Calculated properties

Within PET-MAD-S 1.6+D3(BJ) (machine-learned potential), a 2D sheet of PbTiCl6 (space group #146) (1 layer) is found to have a cleaving energy of 0.19 J m-2.